Calculated properties

With r2SCAN+U, with HSE06's ε∞, we obtain for Fe$_2$TiO$_5$ (C2/m, #12) a highest phonon frequency at Γ with the non-analytical term correction of 802 cm-1.